Within r2SCAN, orthorhombic AgAl5 [Pmmm, orthorhombic] is found to have an interband ε2 (0.5 eV) of 103, an interband ε2 (0.75 eV) of 86, an interband ε2 (1 eV) of 57, an interband ε2 (1.25 eV) of 41, an interband ε2 (1.5 eV) of 38 and an interband ε2 (2 eV) of 26.

Within r2SCAN, Ag3Sn [Fm-3m] is found to have an interband ε2 (0.5 eV) of 27, an interband ε2 (0.75 eV) of 31, an interband ε2 (1 eV) of 14, an interband ε2 (1.25 eV) of 15, an interband ε2 (1.5 eV) of 20 and an interband ε2 (2 eV) of 28.

Ba2Pd3In [R-3m] was studied in r2SCAN, where its interband ε2 (3 eV) equals 9.5 and its interband ε2 (5 eV) equals 6.3.

Within r2SCAN, orthorhombic NiCuGa2 [Pnma, orthorhombic] is found to have an interband ε2 (0.5 eV) of 53, an interband ε2 (0.75 eV) of 28, an interband ε2 (1 eV) of 20, an interband ε2 (1.25 eV) of 19, an interband ε2 (1.5 eV) of 20 and an interband ε2 (2 eV) of 27.

Within r2SCAN, rhombohedral CaPd3 [R-3m, rhombohedral] is found to have an interband ε2 (0.5 eV) of 61, an interband ε2 (0.75 eV) of 43, an interband ε2 (1 eV) of 49, an interband ε2 (1.25 eV) of 36, an interband ε2 (1.5 eV) of 24 and an interband ε2 (2 eV) of 18.

orthorhombic BaCaNi3Ge2 [Pmma, orthorhombic] was studied in r2SCAN, where its interband ε2 (0.5 eV) equals 45, its interband ε2 (0.75 eV) equals 38, its interband ε2 (1 eV) equals 31, its interband ε2 (1.25 eV) equals 27, its interband ε2 (1.5 eV) equals 21 and its interband ε2 (2 eV) equals 12.

Within r2SCAN+rVV10, rhombohedral Y8Sn3Te4S [R-3m, rhombohedral] is found to have an interband ε2 (0.5 eV) of 5.3, an interband ε2 (0.75 eV) of 5.8, an interband ε2 (1 eV) of 7.3, an interband ε2 (1.25 eV) of 9.4, an interband ε2 (1.5 eV) of 10 and an interband ε2 (2 eV) of 9.3.

Within r2SCAN, orthorhombic Sr3CaRh [Ima2, orthorhombic] is found to have an interband ε2 (0.5 eV) of 53, an interband ε2 (0.75 eV) of 46, an interband ε2 (1 eV) of 31, an interband ε2 (1.25 eV) of 17, an interband ε2 (1.5 eV) of 12 and an interband ε2 (2 eV) of 7.5.

Within r2SCAN, tetragonal MnPd5In4 [P4/mmm, tetragonal] is found to have an interband ε2 (3 eV) of 8.1 and an interband ε2 (5 eV) of 7.1.

orthorhombic TiNb2Rh3 [Cmmm, orthorhombic] was studied in r2SCAN, where its interband ε2 (3 eV) equals 23 and its interband ε2 (5 eV) equals 15.

Within r2SCAN, IrPd3Pt12 [P4/mmm] is found to have an interband ε2 (0.5 eV) of 188, an interband ε2 (0.75 eV) of 81, an interband ε2 (1 eV) of 53, an interband ε2 (1.25 eV) of 40, an interband ε2 (1.5 eV) of 31 and an interband ε2 (2 eV) of 21.

orthorhombic SrCa2Zn4 [Immm, orthorhombic] was studied in r2SCAN, where its interband ε2 (0.5 eV) equals 70, its interband ε2 (0.75 eV) equals 32, its interband ε2 (1 eV) equals 22, its interband ε2 (1.25 eV) equals 19, its interband ε2 (1.5 eV) equals 17 and its interband ε2 (2 eV) equals 7.6.

Within r2SCAN, tetragonal Ni2RhPt [P4/mmm, tetragonal] is found to have an interband ε2 (0.5 eV) of 108, an interband ε2 (0.75 eV) of 62, an interband ε2 (1 eV) of 42, an interband ε2 (1.25 eV) of 39, an interband ε2 (1.5 eV) of 37 and an interband ε2 (2 eV) of 25.

monoclinic Ba3Sn2Bi2 [C2/m, monoclinic] was studied in r2SCAN+rVV10, where its interband ε2 (3 eV) equals 11 and its interband ε2 (5 eV) equals 6.0.

Co3Pd5 [P4/mmm] was studied in r2SCAN, where its interband ε2 (3 eV) equals 12 and its interband ε2 (5 eV) equals 5.1.

orthorhombic Sr3MgGa [Cmcm, orthorhombic] was studied in r2SCAN, where its interband ε2 (0.5 eV) equals 80, its interband ε2 (0.75 eV) equals 48, its interband ε2 (1 eV) equals 27, its interband ε2 (1.25 eV) equals 21, its interband ε2 (1.5 eV) equals 17 and its interband ε2 (2 eV) equals 7.8.

tetragonal Y2Zn2Sn [P4/mbm, tetragonal] was studied in r2SCAN, where its interband ε2 (3 eV) equals 12 and its interband ε2 (5 eV) equals 6.9.

Within r2SCAN, tetragonal FeRh2Pt [P4/mmm, tetragonal] is found to have an interband ε2 (0.5 eV) of 61, an interband ε2 (0.75 eV) of 69, an interband ε2 (1 eV) of 71, an interband ε2 (1.25 eV) of 61, an interband ε2 (1.5 eV) of 50 and an interband ε2 (2 eV) of 43.

Within r2SCAN, tetragonal KAu4Sn2 [I-4c2, tetragonal] is found to have an interband ε2 (0.5 eV) of 45, an interband ε2 (0.75 eV) of 22, an interband ε2 (1 eV) of 19, an interband ε2 (1.25 eV) of 17, an interband ε2 (1.5 eV) of 19 and an interband ε2 (2 eV) of 17.

Within r2SCAN, cubic Ta3Rh [Pm-3n, cubic] is found to have an interband ε2 (3 eV) of 16 and an interband ε2 (5 eV) of 9.5.

monoclinic TaNbW [C2/m, monoclinic] was studied in r2SCAN, where its interband ε2 (0.5 eV) equals 53, its interband ε2 (0.75 eV) equals 36, its interband ε2 (1 eV) equals 37, its interband ε2 (1.25 eV) equals 22, its interband ε2 (1.5 eV) equals 19 and its interband ε2 (2 eV) equals 21.

Within r2SCAN, tetragonal ZrMnAu4 [P4/mmm, tetragonal] is found to have an interband ε2 (3 eV) of 12 and an interband ε2 (5 eV) of 11.

Within r2SCAN+rVV10, rhombohedral Ac2Rh [R-3m, rhombohedral] is found to have an interband ε2 (0.5 eV) of 45, an interband ε2 (0.75 eV) of 23, an interband ε2 (1 eV) of 23, an interband ε2 (1.25 eV) of 19, an interband ε2 (1.5 eV) of 18 and an interband ε2 (2 eV) of 17.

Within r2SCAN, tetragonal RhAg3Zn4 [P4/mmm, tetragonal] is found to have an interband ε2 (3 eV) of 8.0 and an interband ε2 (5 eV) of 5.6.